r²SCAN gives CdSn<sub>3</sub>Se<sub>4</sub> [R-3m, No. 166] (R3m order with 12% unlike pairs) an energy relative to the R-3m order of -5.398 meV/atom.